Simulation summary

AgNa3O2 in Ibam
functional: HSE
theoretical Eg: 2.27 eV

CoVTa5Sb in Pmm2
functional: HSE
theoretical Eg: 0.00 eV

LiSrInF6 in P312
functional: HSE
theoretical Eg: 7.83 eV

CuFr2Cl5 in P4/mmm
functional: GGA-PBEsol
theoretical Eg: 0.00 eV

YCu4Zn2 in I4/mmm, (101) surface, 7.8 Å film
functional: HISS
theoretical Eg: 0.00 eV

CuRu2W in Fm-3m
functional: HSE
theoretical Eg: 0.00 eV

HgCu2TeI2 in Cmc2_1
functional: HSE06 with spin-orbit coupling
theoretical Eg: 1.74 eV

NbKRb2O4 in I-42m
functional: DFT-LDA
theoretical Eg: 3.09 eV

GaZnAgSe3 in Cm, +0.5% uniaxial deformation along [010]
functional: HSEsol
theoretical Eg: 0.95 eV

NpPdBa2S6 in C2/m
functional: HSE
theoretical Eg: 1.18 eV

CaMgCd2Se4 in P2/m
functional: HSE
theoretical Eg: 1.24 eV

TlCeO5P in C2/c
functional: HSE
theoretical Eg: 3.00 eV